Calculated properties

r²SCAN+rVV10 run on In3AsSe6 (space group P-1) finished: electron occupation of the 4p subshell per selenium atom = 4.4, occupied Se 4p band centre relative to the VBM = -2.40 eV
r2SCAN meta-GGA run on Ba3ZrO5 (space group P4/ncc, #130) finished: calculated bandgap energy = 3.30 eV
HSE06 hybrid DFT run on Rb2AgYF6 (space group Fm-3m, #225), on the lattice of Rb2KYF6 finished: calculated bandgap energy = 4.97 eV
DFT (PBEsol) run on CuInBr4 (space group I-4, #82) finished: lowest q = 0 optical phonon frequency ν_opt (minus sign if imaginary) = 37.06 cm⁻¹
DFT (PBEsol) run on Tl2Cu2ZrS4 (space group C2/m, #12) finished: calculated energy of the lowest unoccupied state relative to the highest occupied state = 0.153 eV
DFT (PBEsol) run on MgZn2In2O6 (space group R3m, #160), +2% biaxial strain in the (11-20) plane, other dimensions held (remark: doubtful) finished: mean clamped-ion dielectric constant = 4.813, directionally averaged long-wavelength refractive index = 2.194
r2SCAN meta-GGA run on BaPdCuSi (space group R3m, #160) finished: electron occupation of the 5p subshell per barium atom = 6.0, occupied Ba 5p band center relative to the Fermi level = -13.99 eV, electron occupation of the 4d subshell per palladium atom = 9.4, occupied Pd 4d band center relative to the Fermi level = -3.50 eV, electron occupation of the 3d subshell per copper atom = 9.8, occupied Cu 3d band center relative to the Fermi level = -3.20 eV
GW (G₀W₀@HSE06) run on LiBa2CuP2 (space group P-6m2, #187) finished: calculated bandgap energy = 1.06 eV